non-crystalline B17Si9Zr74 | r2SCAN (remark: a learned potential made the glass; this method failed its lab check) | total thermal conductivity (100 K) 1.74 W/(m K) | total thermal conductivity (150 K) 2.45 W/(m K) | total thermal conductivity (200 K) 3.13 W/(m K) | total thermal conductivity (250 K) 3.81 W/(m K) | total thermal conductivity (400 K) 5.81 W/(m K) | total thermal conductivity (500 K) 7.16 W/(m K)
amorphous W72Ti28 | r2SCAN (remark: a learned potential made the glass; some cells are partly ordered; this method failed its lab check) | total thermal conductivity (100 K) 2.12 W/(m K) | total thermal conductivity (150 K) 3.02 W/(m K) | total thermal conductivity (200 K) 3.88 W/(m K) | total thermal conductivity (250 K) 4.73 W/(m K) | total thermal conductivity (400 K) 7.29 W/(m K) | total thermal conductivity (500 K) 9.01 W/(m K)
non-crystalline Cu24Zr76 | r2SCAN (remark: a learned potential made the glass; this method failed its lab check) | total thermal conductivity (100 K) 2.08 W/(m K) | total thermal conductivity (150 K) 2.93 W/(m K) | total thermal conductivity (200 K) 3.75 W/(m K) | total thermal conductivity (250 K) 4.56 W/(m K) | total thermal conductivity (400 K) 6.99 W/(m K) | total thermal conductivity (500 K) 8.63 W/(m K)
amorphous Ni63Si28Cu9 | r2SCAN (remark: a learned potential made the glass; some cells are partly ordered; this method failed its lab check) | total thermal conductivity (600 K) 13.4 W/(m K)